[DFT-PBE] ZrNbV4 (F-43m): volume = 15.9 Å³ per atom
[DFT-r2SCAN] Ba2Pa2O7 (R-3m, No. 166): volume = 23.6 Å³ per atom
[DFT-r2SCAN] ScCoSn (P63mc): volume = 18.3 Å³ per atom
[r2SCAN+D3] LiZr3I6 (P-1): volume = 31.7 Å³ per atom